First-principles data

Calculations on monoclinic Ca₂CoNi₃ in C2/m with HSE12 (remark: another spin order may be lower) yield a magnetic moment per formula unit of 0.89 μB.
With r2SCAN, we obtain for orthorhombic ZrNi₂Zn₃ in Imm2 a magnetic moment per formula unit of 0.00 μB.
With r2SCAN+rVV10, we obtain for orthorhombic TiAlAs₂ in Cmc2₁ a magnetic moment per formula unit of 0.00 μB.
With r2SCAN, we obtain for BaBi3 in Pm-3m a magnetic moment per formula unit of 0.00 μB.
Calculations on tetragonal osmium monoboride (OsB) in I4₁md with r2SCAN yield a magnetic moment per formula unit of 0.00 μB.
With vdW-DF2, we obtain for tetragonal Rh₂CoPb in I4/mmm (remark: another spin order may be lower) a magnetic moment per formula unit of 2.19 μB.
With r2SCAN, we obtain for Sr5Zn6 in Cmmm a magnetic moment per formula unit of 0.00 μB.
With r2SCAN, we obtain for tetragonal BaEuAg₂S₂F₂ in P4mm a magnetic moment per formula unit of 6.97 μB.
With r2SCAN, we obtain for monoclinic CoCuSn₄ in C2/c a magnetic moment per formula unit of 0.00 μB.
Calculations on Nb4SiTe4 in Pbam with PBEsol yield a magnetic moment per formula unit of 0.00 μB.
Calculations on rhombohedral LiMnPO₄·6H₂O in R3 with r2SCAN+U+rVV10 yield a magnetic moment per formula unit of 0.00 μB.
Calculations on tetragonal GaBF₄ in I4̄2m with r2SCAN+rVV10 yield a magnetic moment per formula unit of 0.00 μB.
Calculations on L10 NiFe in P4/mmm with LDA yield a magnetic moment per formula unit of 2.93 μB.
Calculations on trigonal K₂Hf₆P₃Te₆ in P3̄1m with r2SCAN+rVV10 yield a magnetic moment per formula unit of 0.00 μB.
Calculations on Mg3V2O8 in P4332 with HSE06 yield a magnetic moment per formula unit of 0.00 μB.
With r2SCAN+rVV10, we obtain for hexagonal CoSn₈ in P6̄2m a magnetic moment per formula unit of 0.00 μB.